Crystal	Symmetry	System	Method	Remark	Result	experimental value
Y2PtB10	Pbam, orthorhombic	-	DFT (r2SCAN)	-	electronic density of states at the Fermi level N(E_F) 0.14 per eV per atom	-
Au5Zn2Ga2	C2/m, monoclinic	-	DFT (r2SCAN)	metallic, and in good metals electrons carry most of the heat	K/μ 5.76; longitudinal speed of sound 3.00 km s⁻¹; v_t 1.13 km s⁻¹; mean acoustic wave velocity 1.28 km s⁻¹; Debye temperature θ_D 145 K; glass limit of κ_lat 0.42 W/(m K)	-
La7Co2In2	Cmmm	-	DFT (r2SCAN)	-	400–700 nm absorption cross section per volume of a sphere in water in the small-particle limit 16 μm²/μm³; 700–1350 nm absorption cross section per volume of a sphere in water in the small-particle limit 5.5 μm²/μm³	-
C4H6ClCuN10	P2/c, monoclinic	-	r²SCAN + spin-orbit coupling	The undoped crystal's own electrons and holes change the coefficient by 10 μV/K or more up to 10¹⁸ per cm³ at 300 K, up to 10²⁰ at 600 K and up to 10²⁰ at 900 K, and the second set's often at heavier doping and lower temperature too. Those values hang on the gap, and on giving electrons and holes the same relaxation time. r2SCAN usually makes a gap too narrow. HSE06 gives these bands a gap of 1.34 eV; The holes are so heavy that they may hop rather than move in bands, which the calculation assumes	Seebeck coefficient S of the undoped material at room temperature along the principal axis of lowest conductivity -296 μV K⁻¹; Seebeck coefficient S of the undoped material at 600 K along the principal axis of lowest conductivity -104 μV K⁻¹; Seebeck coefficient S of the undoped material at 900 K along the principal axis of lowest conductivity -32 μV K⁻¹	-
Li3In2	R-3m	-	DFT (r2SCAN)	-	stiffness coefficient c11 86.5 GPa; stiffness coefficient c12 16.5 GPa; stiffness coefficient c13 5.1 GPa; stiffness coefficient c33 81.6 GPa; stiffness coefficient c44 22.5 GPa; stiffness coefficient c14 -16.4 GPa	-
Fe2TiO5	Cmc21	-	r²SCAN+U	-	energy above the convex hull 19 meV atom⁻¹; D_calc 4.35 g/cm3	Fe2TiO5 (pseudobrookite, Cmcm): density = 4.39 g/cm³ (mineral specific gravity)
Sr3Zn3In	Cmcm	-	DFT (r2SCAN)	-	reflectivity (450 nm) 56 %; reflectivity (550 nm) 61 %; reflectivity (633 nm) 66 %; reflectivity (650 nm) 66 %	-
tetragonal CsN3	-	-	DFT (r2SCAN)	-	optical dielectric constant 2.54; ε_ionic 3.15; refractive index 1.59; n_max − n_min 0.171; sub-gap reflectivity R 0.053; high-frequency polarizability α_∞ 7.08 Å³ per formula unit	-
Tl5AcSe4	C2/m	-	r²SCAN+rVV10	-	electron effective mass 0.33 m0	-
HoNiBi	F-43m	-	DFT-PBEsol	-	DOS within ~0.2 eV of E_F 2.681 states/eV per atom; average Fermi velocity 0.664 10⁵ m/s; spin polarisation near the Fermi level -88.53 %; maximum site-projected spin moment 3.658 μB	-
Zr2N2Se	P63/mmc	(10-12) surface, ending in Zr over N	DFT (r2SCAN)	-	vacuum work function 3.91 eV	-
MgHfNb2N4	P2/m	-	DFT (r2SCAN)	-	principal EFG component V_zz at the Mg site -0.25 ×10²¹ V/m²; EFG asymmetry parameter η at the Mg site 0.69; modulus of the magnesium nuclear quadrupole coupling e²Qq/h 1.19 MHz; highest zero-field quadrupole resonance frequency of the Mg nuclei 0.331 MHz; principal EFG component V_zz at the Hf site -3.52 ×10²¹ V/m²; EFG asymmetry parameter η at the Hf site 0.66	-
largely disordered Sc electrode on a-HfO2, interfacial oxygen 7 nm⁻²	-	-	DFT (r2SCAN)	a learned potential made the glass	vacuum work function of the separated metal slab 3.211 eV	-
Ga2AlSb3	I-4m2, tetragonal	O_Sb, site 4f at 0 0.5 0.58, in the growth that favours it most	r²SCAN+rVV10 with HSE06 band edges	-	formation energy at the VBM for charge state +1 2.99 eV; formation energy at the VBM for charge state 0 3.43 eV; formation energy at the VBM for charge state -1 3.93 eV; formation energy at the VBM for charge state -2 4.81 eV; formation energy at the VBM for charge state -3 5.88 eV	-
Pd4AgSb	C2/m, monoclinic	121Sb Mössbauer spectroscopy	DFT (r2SCAN)	-	isomer shift at Sb nuclei (InSb standard) 1.01 mm/s; e²qQ for Sb -2.61 mm/s; principal EFG component V_zz at the Sb site 5.94 ×10²¹ V/m²; EFG asymmetry parameter η at the Sb site 0.27	-
Co3Ni5	P2/m, monoclinic	-	DFT (r2SCAN)	-	compression modulus 220 GPa	-
baddeleyite-type HfO2	-	Y_Hf-Si_Hf pair	hybrid DFT (HSE06)	some electrons of Si_Hf–Y_Hf(-3) may be the host's own; some electrons of Si_Hf(-2) may be the host's own	association energy (n-type limit, E_F = E_c, > 0 is attractive) -0.15 eV	-
Rh6Zn5In	Immm	-	DFT (r2SCAN)	-	average volume per atom 13.8 A^3/atom	-
Cr2IrTe6	C2/m, monoclinic	-	r²SCAN+rVV10	-	modulus of the Cr atomic spin moment with SO coupling 3.06 μB; modulus of the Te atomic spin moment with SO coupling 0.12 μB	-
LiAgTe	F-43m	-	hybrid DFT (HSE06)	-	computed electronic band gap 1.65 eV	-
Li2NbAsO6	R-3, rhombohedral	-	optPBE-vdW	-	computed electronic band gap 2.35 eV	-
B5N2P2As	R3m, rhombohedral	-	DFT (r2SCAN)	-	computed electronic band gap 0.48 eV	-
HfTi2InB	P4/mmm, tetragonal	-	DFT (r2SCAN)	-	lightness in the CIE L*a*b* color space 78; CIELAB a* -4; CIELAB b* -3; C* 5	-
ErTm5N6	C2/m, monoclinic	-	DFT (r2SCAN)	4f levels left out	energy above the convex hull 3 meV atom⁻¹; D_calc 11.05 g/cm3	-
LaY4Sb5	Immm	-	r²SCAN+rVV10	-	compression modulus 64 GPa	-
Zr5Zn3	Cmmm, orthorhombic	-	DFT (r2SCAN)	-	(ρλ)_max (worst transport axis) 23.1 ×10⁻¹⁶ Ω m²	-
wurtzite ZnO	-	titanium hopping between interstitial positions, 4+ charge state	hybrid DFT (HSE06)	In r2SCAN a form with the displaced host atom further from the guest, or the host further rearranged, lies up to 0.5 eV below the lowest compact form; this method missed its lab check	energy barrier for diffusion within the (0 0 1) plane 1.40 eV	-
HfSn2S6	-	two-dimensional (2D) nanosheet, +2.4% biaxial strain in its plane	DFT-PBEsol	-	electron effective mass 0.66 m0	-
ordered LaTe0.75S0.25	Cmmm, orthorhombic	-	hybrid DFT (HSE06)	-	computed electronic band gap 0.00 eV	-
K6Be4O(CO3)6	R-3	-	r²SCAN shifted to the HSE06 gap	-	photon energy at which the direct absorption coefficient reaches 1 μm⁻¹ 7.57 eV; computed onset–gap separation (E_onset − E_gap) 0.90 eV; photon energy at which the direct absorption coefficient reaches 10 μm⁻¹ 8.19 eV; optical absorption coefficient for vertical transitions at a wavelength of 589 nm 0.00 per μm; maximum theoretical PV efficiency for a 0.5-micrometer-thick absorber (direct absorption only) 0.0 %	-
Mn3FeSn2(PO4)6	P1, triclinic	-	r²SCAN+U	-	mean Mn Bader volume 9.5 Å³; mean Fe Bader volume 7.7 Å³; mean Sn Bader volume 11.0 Å³; mean P Bader volume 2.9 Å³; mean O Bader volume 15.2 Å³	-
Li2Y2USe6	C2/m, monoclinic	-	r²SCAN+rVV10	-	principal EFG component V_zz at the Li site 0.018 ×10²¹ V/m²; EFG asymmetry parameter η at the Li site 0.53; modulus of the lithium nuclear quadrupole coupling e²Qq/h 0.017 MHz; highest zero-field quadrupole resonance frequency of the Li nuclei 0.009 MHz; principal EFG component V_zz at the Y site 1.81 ×10²¹ V/m²; EFG asymmetry parameter η at the Y site 0.27	-